Within r²SCAN, AgPF₄ [P4/mmm, tetragonal] is found to have a unit cell volume (6 atoms) of 74.57 Å³ and a volume per atom of 12.43 Å³.